| compound | space group | functional | Frohlich mass (hole) [m_e] | Frohlich mass (electron) [m_e] |
|---|---|---|---|---|
| PtS | P4$_{2}$/m | r2SCAN meta-GGA | 0.96 | 0.72 |
| ordered Cd$_{0.25}$Zn$_{0.75}$Se | P$\bar{4}$3m | r2SCAN meta-GGA | 0.71 | 0.12 |
| LiGe$_{2}$N$_{3}$ | Cmc2$_{1}$ | r2SCAN meta-GGA | 2.5 | 0.32 |